Simulation summary

Q: What does DFT (PBEsol) give for Fe₄Pt₃Ni₂ [C2/m] (remark: another spin order may be lower)?
A: The net moment is 13.35 μB/formula unit.

Q: What does PBEsol+U give for sodium chromium oxide [C2/m]?
A: The total spin moment is 0.00 μB per formula unit.

Q: What does DFT (PBE) give for Fe₂PtPd [Pmmm] (remark: another spin order may be lower)?
A: The magnetic moment is 6.50 μB/formula unit.

Task: estimate the r2SCAN meta-GGA result for TaGeAs [P4/nmm].
Answer: total magnetic moment 0.00 μB/formula unit

Task: estimate the r2SCAN+rVV10 result for Y₂Ni₄GaGe₃ [P4̄m2].
Answer: magnetic moment 0.00 μB/formula unit

Task: estimate the r2SCAN meta-GGA result for barium aluminum niobate [P6₃mc].
Answer: net magnetic moment 0.00 μB per formula unit

Task: estimate the r2SCAN+U result for MoO(PO₄) [P4/n] (remark: the magnetic order is undecided).
Answer: total spin moment 1.00 μB per formula unit

Task: estimate the r2SCAN meta-GGA result for RhIr [I41/amd].
Answer: total spin moment per formula unit 0.00 μB

Q: What does HSEsol give for wurtzite zinc monosulfide [P6₃mc]?
A: The total magnetization per formula unit is 0.00 μ_B.

Task: estimate the HSE06 hybrid DFT result for melilite-type Ba₂MgGe₂O₇.
Answer: magnetic moment 0.00 μB per formula unit

Q: What does r2SCAN meta-GGA give for Ti₂Ir₆B [Fm3̄m]?
A: The total magnetization per formula unit is 0.00 μ_B.

Task: estimate the DFT-LDA result for MnCoNi₆ [C2/m] (remark: another spin order may be lower).
Answer: magnetic moment per formula unit 8.17 μB